{"compound": "KAl5S8", "space_group": "C2/m", "method": "r2SCAN meta-GGA", "m_e* (DOS) [m0]": 1.4, "effective density of states for electrons at T = 300 K [cm⁻³]": 4.2e+19, "energy difference between the first and second conduction bands [eV]": 0.23, "hole effective mass m_h* [m0]": 1.5, "DOS effective mass m*_DOS (holes) [m0]": 5.0, "valence-band effective DOS at 300 K [cm⁻³]": 2.8e+20}
{"compound": "LiHoF4", "space_group": "I41/a", "method": "r2SCAN meta-GGA", "m_e* (DOS) [m0]": 0.59, "effective density of states for electrons at T = 300 K [cm⁻³]": 1.1e+19, "energy difference between the first and second conduction bands [eV]": 0.44, "hole effective mass m_h* [m0]": 10, "DOS effective mass m*_DOS (holes) [m0]": 22, "valence-band effective DOS at 300 K [cm⁻³]": 2.5e+21}
{"compound": "Pd(NH₃)₄Cl₂·4NH₃", "space_group": "P2₁/c, monoclinic", "method": "r²SCAN+rVV10", "m_e* (DOS) [m0]": 11, "effective density of states for electrons at T = 300 K [cm⁻³]": 9.1e+20, "energy difference between the first and second conduction bands [eV]": 0.00, "DOS effective mass m*_DOS (holes) [m0]": 22, "valence-band effective DOS at 300 K [cm⁻³]": 2.7e+21, "E(VB) − E(VB−1) [eV]": 0.00}
{"compound": "monoclinic AgF₄K₂", "method": "r2SCAN meta-GGA", "m_e* (DOS) [m0]": 10, "effective density of states for electrons at T = 300 K [cm⁻³]": 8.2e+20, "energy offset of the next same-spin conduction band [eV]": 0.00, "energy separation to the opposite-spin conduction band minimum [eV]": 3.10, "hole effective mass m_h* [m0]": 25, "DOS effective mass m*_DOS (holes) [m0]": 15}
{"compound": "AsCa₆PSb₂", "space_group": "P2₁/c, monoclinic", "method": "r²SCAN+rVV10", "m_e* (DOS) [m0]": 0.89, "effective density of states for electrons at T = 300 K [cm⁻³]": 2.1e+19, "energy difference between the first and second conduction bands [eV]": 0.14, "hole effective mass m_h* [m0]": 0.78, "DOS effective mass m*_DOS (holes) [m0]": 0.83, "valence-band effective DOS at 300 K [cm⁻³]": 1.9e+19}
{"compound": "NiO₆Sr₃Tl", "space_group": "C2/c, monoclinic", "method": "r²SCAN+U", "m_e* (DOS) [m0]": 3.6, "effective density of states for electrons at T = 300 K [cm⁻³]": 1.7e+20, "energy offset of the next same-spin conduction band [eV]": 0.00, "energy separation to the opposite-spin conduction band minimum [eV]": 0.86, "hole effective mass m_h* [m0]": 4.0, "DOS effective mass m*_DOS (holes) [m0]": 4.3}
{"compound": "Na₅NpO₄", "space_group": "C2/m, monoclinic", "method": "r2SCAN meta-GGA", "m_e* (DOS) [m0]": 2.3, "effective density of states for electrons at T = 300 K [cm⁻³]": 8.7e+19, "energy offset of the next same-spin conduction band [eV]": 0.83, "hole effective mass m_h* [m0]": 13, "DOS effective mass m*_DOS (holes) [m0]": 9.9, "valence-band effective DOS at 300 K [cm⁻³]": 7.8e+20}
{"compound": "C₁₃H₁₅N₃O₃", "space_group": "Cc, monoclinic", "method": "r²SCAN+rVV10", "m_e* (DOS) [m0]": 9.6, "effective density of states for electrons at T = 300 K [cm⁻³]": 7.4e+20, "energy difference between the first and second conduction bands [eV]": 0.00, "hole effective mass m_h* [m0]": 13, "DOS effective mass m*_DOS (holes) [m0]": 13, "valence-band effective DOS at 300 K [cm⁻³]": 1.1e+21}
{"compound": "CeCl₆K₂Rb", "space_group": "P2₁/c, monoclinic", "method": "r²SCAN+U", "m_e* (DOS) [m0]": 35, "effective density of states for electrons at T = 300 K [cm⁻³]": 5.2e+21, "energy offset of the next same-spin conduction band [eV]": 0.00, "energy separation to the opposite-spin conduction band minimum [eV]": 0.83, "DOS effective mass m*_DOS (holes) [m0]": 24, "valence-band effective DOS at 300 K [cm⁻³]": 2.9e+21}
{"compound": "ordered CaTe₀.₅Se₀.₅", "space_group": "P4/mmm, tetragonal", "method": "r²SCAN+rVV10", "m_e* (DOS) [m0]": 0.59, "effective density of states for electrons at T = 300 K [cm⁻³]": 1.1e+19, "energy difference between the first and second conduction bands [eV]": 0.00, "hole effective mass m_h* [m0]": 0.63, "DOS effective mass m*_DOS (holes) [m0]": 1.0, "valence-band effective DOS at 300 K [cm⁻³]": 2.5e+19}
{"compound": "BaNiO₅Tm₂", "space_group": "Pnma, orthorhombic", "method": "r²SCAN+U", "m_e* (DOS) [m0]": 2.9, "effective density of states for electrons at T = 300 K [cm⁻³]": 1.2e+20, "energy offset of the next same-spin conduction band [eV]": 0.28, "hole effective mass m_h* [m0]": 2.7, "DOS effective mass m*_DOS (holes) [m0]": 6.3, "valence-band effective DOS at 300 K [cm⁻³]": 3.9e+20}
{"compound": "RbGdBeS3", "space_group": "Cmcm", "method": "r²SCAN+rVV10", "m_e* (DOS) [m0]": 0.88, "effective density of states for electrons at T = 300 K [cm⁻³]": 2.1e+19, "energy offset of the next same-spin conduction band [eV]": 0.19, "hole effective mass m_h* [m0]": 1.1, "DOS effective mass m*_DOS (holes) [m0]": 2.5, "valence-band effective DOS at 300 K [cm⁻³]": 9.7e+19}
{"compound": "Na2MgBr4", "space_group": "Cmmm", "method": "r²SCAN+rVV10", "m_e* (DOS) [m0]": 0.34, "effective density of states for electrons at T = 300 K [cm⁻³]": 4.9e+18, "energy difference between the first and second conduction bands [eV]": 1.50, "hole effective mass m_h* [m0]": 2.0, "DOS effective mass m*_DOS (holes) [m0]": 3.4, "valence-band effective DOS at 300 K [cm⁻³]": 1.6e+20}
{"compound": "H₆O₆Sr₂Zn", "space_group": "P2₁/c, monoclinic", "method": "r2SCAN meta-GGA", "m_e* (DOS) [m0]": 0.41, "effective density of states for electrons at T = 300 K [cm⁻³]": 6.7e+18, "energy difference between the first and second conduction bands [eV]": 2.33, "hole effective mass m_h* [m0]": 5.4, "DOS effective mass m*_DOS (holes) [m0]": 5.4, "valence-band effective DOS at 300 K [cm⁻³]": 3.1e+20}
{"compound": "Cl₅LiNpRb", "space_group": "C2/c, monoclinic", "method": "r²SCAN+rVV10", "m_e* (DOS) [m0]": 26, "effective density of states for electrons at T = 300 K [cm⁻³]": 3.4e+21, "energy offset of the next same-spin conduction band [eV]": 0.00, "DOS effective mass m*_DOS (holes) [m0]": 26, "valence-band effective DOS at 300 K [cm⁻³]": 3.2e+21, "splitting between the top valence band and the next same-spin band [eV]": 0.00}
{"compound": "ordered Mg₂Sn₀.₅Ge₀.₅", "space_group": "P4/mmm, tetragonal", "method": "r2SCAN meta-GGA", "m_e* (DOS) [m0]": 0.20, "effective density of states for electrons at T = 300 K [cm⁻³]": 2.2e+18, "energy difference between the first and second conduction bands [eV]": 0.17, "hole effective mass m_h* [m0]": 0.30, "DOS effective mass m*_DOS (holes) [m0]": 1.1, "valence-band effective DOS at 300 K [cm⁻³]": 2.7e+19}
{"compound": "CrNiO₆Sb", "space_group": "P4₂nm, tetragonal", "method": "r²SCAN+U", "m_e* (DOS) [m0]": 6.5, "effective density of states for electrons at T = 300 K [cm⁻³]": 4.1e+20, "energy offset of the next same-spin conduction band [eV]": 0.12, "hole effective mass m_h* [m0]": 2.5, "DOS effective mass m*_DOS (holes) [m0]": 11, "valence-band effective DOS at 300 K [cm⁻³]": 9.7e+20}
{"compound": "AuBiO₂", "space_group": "P6₃/mmc, hexagonal", "method": "r2SCAN meta-GGA", "m_e* (DOS) [m0]": 0.46, "effective density of states for electrons at T = 300 K [cm⁻³]": 7.7e+18, "energy difference between the first and second conduction bands [eV]": 0.78, "hole effective mass m_h* [m0]": 1.5, "DOS effective mass m*_DOS (holes) [m0]": 2.6, "valence-band effective DOS at 300 K [cm⁻³]": 1.1e+20}
{"compound": "Ag2TcO2F4", "space_group": "C2/m", "method": "r2SCAN meta-GGA", "m_e* (DOS) [m0]": 0.86, "effective density of states for electrons at T = 300 K [cm⁻³]": 2e+19, "energy offset of the next same-spin conduction band [eV]": 0.44, "energy separation to the opposite-spin conduction band minimum [eV]": 0.38, "hole effective mass m_h* [m0]": 1.7, "DOS effective mass m*_DOS (holes) [m0]": 5.3}
{"compound": "RbPaCl6", "space_group": "R-3m", "method": "r²SCAN+rVV10", "m_e* (DOS) [m0]": 32, "effective density of states for electrons at T = 300 K [cm⁻³]": 4.5e+21, "energy difference between the first and second conduction bands [eV]": 0.24, "hole effective mass m_h* [m0]": 1.7, "DOS effective mass m*_DOS (holes) [m0]": 1.7, "valence-band effective DOS at 300 K [cm⁻³]": 5.7e+19}
{"compound": "Rb2H2Se", "space_group": "C2/c", "method": "r²SCAN+rVV10", "m_e* (DOS) [m0]": 1.8, "effective density of states for electrons at T = 300 K [cm⁻³]": 6.2e+19, "energy difference between the first and second conduction bands [eV]": 0.27, "hole effective mass m_h* [m0]": 4.8, "DOS effective mass m*_DOS (holes) [m0]": 11, "valence-band effective DOS at 300 K [cm⁻³]": 9.1e+20}
{"compound": "C₁₀H₈HgI₂N₂S₂", "space_group": "C2/c, monoclinic", "method": "r²SCAN+rVV10", "m_e* (DOS) [m0]": 6.3, "effective density of states for electrons at T = 300 K [cm⁻³]": 4e+20, "energy difference between the first and second conduction bands [eV]": 0.00, "hole effective mass m_h* [m0]": 2.2, "DOS effective mass m*_DOS (holes) [m0]": 7.3, "valence-band effective DOS at 300 K [cm⁻³]": 4.9e+20}
{"compound": "AgAlCl₆Mg", "space_group": "P-31c, trigonal", "method": "r2SCAN meta-GGA", "m_e* (DOS) [m0]": 0.38, "effective density of states for electrons at T = 300 K [cm⁻³]": 6e+18, "energy difference between the first and second conduction bands [eV]": 1.16, "hole effective mass m_h* [m0]": 1.4, "DOS effective mass m*_DOS (holes) [m0]": 7.9, "valence-band effective DOS at 300 K [cm⁻³]": 5.5e+20}
{"compound": "AtBiO₂Pb", "space_group": "I4mm, tetragonal", "method": "r2SCAN meta-GGA", "m_e* (DOS) [m0]": 0.56, "effective density of states for electrons at T = 300 K [cm⁻³]": 1e+19, "energy difference between the first and second conduction bands [eV]": 1.94, "hole effective mass m_h* [m0]": 0.62, "DOS effective mass m*_DOS (holes) [m0]": 3.7, "valence-band effective DOS at 300 K [cm⁻³]": 1.8e+20}